DFT results

When monoclinic CuNiO₂ (space group C2/m, no. 12) (temperature: 300) is calculated with Boltzmann equation in r²SCAN+U, the mean width of the phonons, as a share of their frequency, at 300 K by the Boltzmann equation in r2SCAN+U is 1.36 % and the share of the lattice thermal conductivity that is tunnelling between modes at 300 K by the Boltzmann equation in r2SCAN+U is 0.67 %.